{"formula": "NaCl-type LuBi", "case": "conduction electrons", "xc": "r2SCAN with spin–orbit coupling", "remark": "The undoped crystal's own electrons and holes change the coefficient by 10 μV/K or more up to 10²¹ per cm³ at 300 K, up to 10²¹ at 600 K and up to 10²¹ at 900 K, and the second set's often at heavier doping and lower temperature too. Those values hang on the overlap, and on giving electrons and holes the same relaxation time. r2SCAN can close a real gap. HSE06 gives these bands no gap", "absolute Seebeck coefficient S(T = 600 K) at doping level N = 1e+18 cm⁻³ [μV/K]": -12, "absolute Seebeck coefficient S(T = 600 K) at doping level N = 1e+19 cm⁻³ [μV/K]": -13, "absolute Seebeck coefficient S(T = 600 K) at doping level N = 1e+20 cm⁻³ [μV/K]": -13, "absolute Seebeck coefficient S(T = 600 K) at doping level N = 1e+21 cm⁻³ [μV/K]": -17}
{"formula": "tetragonal F1 Gd1 Se1", "sg": "#129", "xc": "SevenNet-l3i5+D3(BJ) (machine-learned potential)", "V/N [A^3/atom]": 18.1}
{"formula": "rhombohedral La2 Mg1 O6 Si1", "sg": "#148", "xc": "DFT (r2SCAN)", "ε_inf": 4.36, "lattice contribution to the static dielectric constant": 20.3, "index of refraction": 2.09, "Δn": 0.017, "below-bandgap Fresnel reflectance": 0.124, "electronic polarizability volume [Å³ per formula unit]": 14.0}
{"formula": "monoclinic As2 Ca10 S7", "sg": "#14", "xc": "r2SCANh", "net magnetic moment μ [μB per atom]": 0.00}
{"formula": "rhombohedral Ga1 Na1 O2", "sg": "#166", "xc": "DFT (r2SCAN)", "enthalpy of formation [eV atom⁻¹]": -2.04}
{"formula": "triclinic C16H16FN3O4", "sg": "#2", "xc": "r2SCAN+rVV10", "effective mass of electrons along the crystallographic a axis [m_e]": 2.7, "effective mass of electrons (11° from the normal to the a–c plane) [m_e]": 24}
{"formula": "orthorhombic Ba2 Ga1 O5 Sc1 (121)", "sg": "#74", "case": "outermost layer O, subsurface 2 Ba, from the bulk band edges", "xc": "hybrid DFT (HSE06)", "E_vac − E_CBM [eV]": 0.41}
{"formula": "TiSi/amorphous ZrO2 gate stack", "xc": "r2SCAN with HSE06 band edges", "remark": "a learned potential made the glass; doubtful", "p-type SBH [eV]": 4.023}
{"formula": "trigonal Ca1 Sb2 Sr2", "sg": "#164", "xc": "r2SCAN+rVV10", "m*_DOS (electrons) [m_e]": 0.66, "effective DOS N_c (T = 300 K) [cm^-3]": 1.4e+19, "energy offset of the second conduction band from the first [eV]": 1.04, "hole effective mass m_h* [m_e]": 0.36, "hole density-of-states effective mass [m_e]": 0.57, "300 K effective density of valence-band states N_V [cm^-3]": 1.1e+19}
{"formula": "Cu3NiO6", "sg": "P21", "xc": "r2SCAN+U", "net magnetic moment μ [μB per atom]": 0.10}
{"formula": "tetragonal Ba2 F2 Hg1 Te2", "sg": "#115", "xc": "PBE0", "minimum optical phonon frequency ω_min at the Γ point (imaginary modes negative) [cm⁻¹]": 39.08}
{"formula": "AgMn3Sn2S8", "sg": "R3m", "xc": "DFT (r2SCAN)", "Fermi-level DOS including spin-orbit effects [per eV per atom]": 0.37}